DFT results

- BiO6RuSr [P-31c]: r2SCAN with spin–orbit coupling magnetocrystalline anisotropy constant 1.44 MJ/m³, MAE 1.2 meV per magnetic atom
- Fe8TaTi3 [R3m]: r2SCAN with spin–orbit coupling magnetocrystalline anisotropy constant 1.64 MJ/m³, MAE 0.20 meV per magnetic atom, magnetic anisotropy field HK 4.0 T, κ (magnetic hardness) 1.39, theoretical maximum energy product 211 kJ/m³, spin-only magnetisation 1.03 T
- Ba2MnP2 [Ibam]: r2SCAN with spin–orbit coupling magnetocrystalline anisotropy constant 0.019 MJ/m³, MAE 0.016 meV per magnetic atom
- FeNiPt2 [P4/mmm]: r2SCAN with spin–orbit coupling magnetocrystalline anisotropy constant -2.54 MJ/m³, MAE -0.43 meV per magnetic atom, spin-only magnetisation 1.11 T
- Br8Mg3V [R-3m]: r2SCAN with spin–orbit coupling magnetocrystalline anisotropy constant 0.010 MJ/m³, MAE 0.020 meV per magnetic atom
- troilite (FeS) [P-62c]: r2SCAN with spin–orbit coupling magnetocrystalline anisotropy constant -0.51 MJ/m³, MAE -0.096 meV per magnetic atom [measured: FeS (NiAs type, P63/mmc): magnetic anisotropy constant = 0.01 MJ/m³]
- FeIrSb2Ti2 [R3m]: r2SCAN with spin–orbit coupling magnetocrystalline anisotropy constant 0.54 MJ/m³, MAE 0.38 meV per magnetic atom, spin-only magnetisation 0.10 T
- Fe2Ni3Pt2 [C2/m]: r2SCAN with spin–orbit coupling magnetocrystalline anisotropy constant 2.95 MJ/m³, MAE 0.32 meV per magnetic atom, magnetic anisotropy field HK 6.1 T, κ (magnetic hardness) 1.57, theoretical maximum energy product 298 kJ/m³, spin-only magnetisation 1.22 T
- Ni3Pt4Zn [I4/mmm]: r2SCAN with spin–orbit coupling magnetocrystalline anisotropy constant -6.74 MJ/m³, MAE -1.5 meV per magnetic atom, spin-only magnetisation 0.41 T
- Br5CsMnSr [C2/c]: r2SCAN with spin–orbit coupling magnetocrystalline anisotropy constant 0.028 MJ/m³, MAE 0.055 meV per magnetic atom, spin-only magnetisation 0.19 T
- Mo2CoNi6 [C2/m]: r2SCAN with spin–orbit coupling magnetocrystalline anisotropy constant 0.25 MJ/m³
- CrMn2ZnN [P4/mmm]: r2SCAN with spin–orbit coupling magnetocrystalline anisotropy constant -0.52 MJ/m³, MAE -0.067 meV per magnetic atom
- CFe2MnSn [C2/m]: r2SCAN with spin–orbit coupling magnetocrystalline anisotropy constant 0.78 MJ/m³, MAE 0.10 meV per magnetic atom
- Sn2V [I4/mcm]: r2SCAN with spin–orbit coupling magnetocrystalline anisotropy constant 0.30 MJ/m³, MAE 0.12 meV per magnetic atom
- MnPt5 [P-62m]: r2SCAN with spin–orbit coupling magnetocrystalline anisotropy constant -3.53 MJ/m³, MAE -2.0 meV per magnetic atom
- Br8In3K3Mn [R-3m]: r2SCAN with spin–orbit coupling magnetocrystalline anisotropy constant -0.0041 MJ/m³, MAE -0.014 meV per magnetic atom, spin-only magnetisation 0.11 T